| compound | symmetry | method | result |
|---|---|---|---|
| V-Nb-Mn compound VNb2Mn3 | P4/mmm | MS-PBEl | cell volume 80.22 Å³; number of atoms in the cell 6 |
| YNi12B6 | R-3m | GGA-PBE | cell volume (hexagonal axes, Z = 3) 577.4 Å³ |